formula; space group; functional; remark; result
Ca2Ni4AgSb3; P-4m2; r²SCAN; -; "unit cell volume (10 atoms) 190.6 Å³; volume per atom 19.06 Å³"
MgHfZr; I4mm; r²SCAN; -; "unit cell volume 138.1 Å³; number of formula units Z 2"
cubic LaFeO3; -; TM; doubtful; "unit-cell volume 56.43 Å³; number of atoms in the cell 5"
Sr2Pd5Zn4; Fmmm; r²SCAN; -; "unit-cell volume 857.1 Å³; number of formula units Z 4"
Ba2CuRhN2; C2/c; r²SCAN; -; unit-cell volume (Z = 4) 541.4 Å³
Na4Li3Ba8AgTe8F8; Pmm2; r2SCAN+rVV10; -; cell volume V (Z = 1) 821.8 Å³
LaAuAl; Pnma; r²SCAN; -; "unit-cell volume 277.8 Å³; number of formula units Z 4; volume per atom 23.15 Å³"
InAl3Sb3As; P3m1; SCAN+rVV10; -; "cell volume V 229.5 Å³; number of atoms in the cell 8"